First-principles data

* MnFe3P4 (Pm): r²SCAN bulk modulus 159 GPa
* BiCa2F (P2_1/c, monoclinic), bismuth-on-fluorine antisite defect: r2SCAN+rVV10 with HSE06 band edges emission width at 300 K (hole capture at charge -1) 0.37 eV
* γ''-Ni3Nb (I4/mmm, tetragonal): r²SCAN plasma frequency 4.25 eV, rms Fermi velocity 4.67 ×10⁵ m/s, resistivity times mean free path 13.4 ×10⁻¹⁶ Ω m², lowest plasma frequency 3.55 eV, highest plasma frequency 4.57 eV, resistivity times mean free path along best axis 11.9 ×10⁻¹⁶ Ω m²
* ordered Ta0.25Nb0.75C (Pm-3m, cubic), neutral vacancy on the carbon sublattice (next to 4 Nb and 2 Ta), 32-atom simulation cell, with respect to the elemental phases: r²SCAN (remark: doubtful) defect formation energy 0.63 eV
* CaBi2O4 (C2/c), electrons: r2SCAN+SOC highest power factor over relaxation time (300 K) 7.0 ×10¹⁰ W/(m K² s), highest power factor over relaxation time (600 K) 12 ×10¹⁰ W/(m K² s), highest power factor over relaxation time (900 K) 14 ×10¹⁰ W/(m K² s)
* Al2BP3 (P3m1, trigonal), at a pressure of 4.5 GPa: GGA-PBEsol lowest optical phonon at the zone centre (negative if imaginary) 78.61 cm⁻¹, mean lattice thermal conductivity at 300 K 35.21 W/(m K), lattice thermal conductivity across the c axis at 300 K 37.89 W/(m K), lattice thermal conductivity along the c axis at 300 K 29.85 W/(m K), mean lattice thermal conductivity at 300 K with a single isotope of each element 35.41 W/(m K)
* laffittite (HgAgAsS3), 300 K: r²SCAN median free path (heat carriers) 14 nm, median speed (heat carriers) 1.4 km/s, median lifetime (heat carriers) 8.0 ps
* Zr2AuZn6 (P-3m1): r²SCAN colour CIELAB (L*) 78, colour CIELAB (a*) 3, colour CIELAB (b*) 3, colour CIELAB (C*) 4
* CdZnS2 (P3m1): r²SCAN mean Bader charge (Cd) 0.93 e, mean Bader charge (Zn) 0.98 e, mean Bader charge (S) -0.95 e
* Mn13Fe3 (Amm2), +1.2% biaxial strain in the (100) plane: GGA-PBEsol (remark: doubtful) density of states within about 0.4 eV of the Fermi level 1.233 states/eV per atom, spin polarisation near the Fermi level -9.33 %, largest spin moment on one atom 1.501 μB, energy relative to the unstrained cell 2.675 meV/atom, mean in-plane stress, positive in tension 3.250 GPa
* Ti3Sr4O10 (I4/mmm, tetragonal): r2SCAN shifted to the HSE06 gap refractive index at 589 nm (across c) 2.21, refractive index at 589 nm (along c) 2.24
* Ag2CuAsO4 (P1): self-consistent phonons (a learned potential corrected by r2SCAN, on DFT's structure as the potential relaxed it when warm) temperature from which it is stable by SCPH in a potential corrected to r2SCAN 0.0 K, anharmonicity σ, without zero-point motion, at 300 K by SCPH in a potential corrected to r2SCAN 0.27, static frequency of the softest mode that doubles the cell at 300 K by SCPH in a potential corrected to r2SCAN 24 cm⁻¹, static frequency of the lowest optical mode at Γ at 300 K by SCPH in a potential corrected to r2SCAN 58 cm⁻¹, static frequency of the lowest optical mode at Γ, if it's polar, at 300 K by SCPH in a potential corrected to r2SCAN 58 cm⁻¹, lowest static frequency in the superlattice at 300 K by SCPH in a potential corrected to r2SCAN 24 cm⁻¹
* AuPd6Ti2 (C2/m, monoclinic): r²SCAN states at the Fermi level per eV per atom of its element (Ti 3d) 1.63, states at the Fermi level per eV per atom of its element (Pd 4d) 0.30, states at the Fermi level per eV per atom of its element (Au 5d) 0.10
* V2GaBiS6 (P2_1/m, monoclinic): r2SCAN+rVV10 electron density of states mass 7.4 m_e, effective density of conduction states at 300 K 5.1e+20 per cm³, distance to the next conduction band of its spin 0.00 eV, hole mass 1.9 m_e, hole density of states mass 1.9 m_e, effective density of valence states at 300 K 6.6e+19 per cm³
* amorphous 58TiO2·42HfO2: r2SCAN+rVV10 (remark: a learned potential made the glass) density 6.469 g/cm³, Young's modulus 140.218 GPa, mean coordination of the cations 6.100, mean bond length 2.024 Å, formation energy -3.486 eV/atom
* PtNi5Co6 (Immm, orthorhombic): r²SCAN bulk modulus 223 GPa
* BaYAgSe2S (Cmcm): r2SCAN+rVV10 gap slope with pressure -36.9 meV/GPa, calculated gap slope with log volume 2.01 eV, calculated least direct gap slope with log volume 0.58 eV, hydrostatic bulk modulus 54.4 GPa
* Pcca BiGaO3(100) on Fm-3m Cs2PtCl6(100): r2SCAN+rVV10 with HSE06 band edges valence offset (film less substrate) 0.09 eV, conduction offset (film less substrate) -0.12 eV
* AgH2F3 (C2/c, monoclinic): r²SCAN gap slope with pressure 12.5 meV/GPa, calculated gap slope with log volume -0.40 eV, calculated least direct gap slope with log volume -0.33 eV, hydrostatic bulk modulus 32.3 GPa
* Bi4As3S (Pm): r2SCAN+rVV10 elastic constant (C11) 57.8 GPa, elastic constant (C12) 27.6 GPa, elastic constant (C13) 35.2 GPa, elastic constant (C22) 80.2 GPa, elastic constant (C23) 55.7 GPa, elastic constant (C33) 56.7 GPa
* Zn6IrCa2 (P-3m1, trigonal): r2SCAN+SOC energy of formation -0.33 eV/atom
* ScIrSn (P63/mmc): r²SCAN energy of formation -0.80 eV/atom
* CuRhMg5 (Cmcm, orthorhombic): r²SCAN mean Bader basin volume (Mg) 7.6 Å³, mean Bader basin volume (Rh) 55.2 Å³, mean Bader basin volume (Cu) 36.8 Å³
* Al2ZnNiCa (I4mm, tetragonal), lattice fixed to that of SrNiZnAl2: GGA-PBEsol mean distance to the nearest neighbour 2.565 Å, mean distance from the Ca site to its 16 nearest neighbours 3.307 Å
* PuK2CsBr6 (P2_1/c, monoclinic): r2SCAN+U other spins edge below the valence band top 1.09 eV, other spins edge above the conduction band bottom 1.71 eV
* 4M-yttrium selenide fluoride, (10-1) surface plane, top layer Se, then Y (out of YSe) and Se, from the bulk band edges: HSE surface electron affinity 3.48 eV
* Sr3Ac2UN6 (C2/m): r2SCAN shifted to the HSE06 gap refractive index at 589 nm (nearly perpendicular to the ab plane) 2.75, refractive index at 589 nm (at 3° from a) 2.90, refractive index at 589 nm (along b) 2.91
* hexagonal barium zirconium selenide, neutral vacancy on the barium sublattice, Ba-rich conditions: r2SCAN+rVV10 (remark: Another defect let the crystal relax to a form that is 21 meV per atom lower, so the crystal is unstable at 0 K, and these numbers are for the undistorted form) unrelaxed formation energy 6.79 eV, change of net moment 0.0 μB
* Ca2BiO6As (Cmc2_1, orthorhombic): r²SCAN mean phonon frequency (Ca) 213 cm-1, mean phonon frequency (Bi) 115 cm-1, mean phonon frequency (As) 324 cm-1, mean phonon frequency (O) 418 cm-1
* InFeMnV (F-43m, cubic), lattice fixed to that of VMnFeAl: WC net moment 0.21 μB/atom
* C13H14N2O4S2 (P2_1, monoclinic): HSE calculated least direct gap 5.10 eV, calculated band gap with spin-orbit coupling 4.91 eV
* MgNiGe2O6 (P21/c): r2SCAN+U electron mass (normal to the ab plane) 0.37 m_e, electron mass (along a) 0.39 m_e, electron mass (along b) 0.39 m_e